DFT results

Task: estimate the r2SCAN+rVV10 result for francisite-type BiCu3O2(SeO3)2Br.
Answer: energy above hull 0.0 meV/atom, cohesive energy 3.92 eV/atom, density 5.77 g/cm³ and formation energy with spin-orbit coupling -0.913 eV/atom